Calculated properties

Crystal & Symmetry & Method & Average distance between Se and its 4 nearest neighbours [Å] \\
\hline
monoclinic Ag$_{2}$HgSnS$_{2}$Se$_{2}$ & C2 & r2SCAN & 2.646 \\